Computed values

With HSE06, we obtain for VOF2 (P1) a maximum absolute site-projected moment within V spheres of 1.44 Bohr magnetons and a maximum absolute site-projected moment within O spheres of 0.16 Bohr magnetons.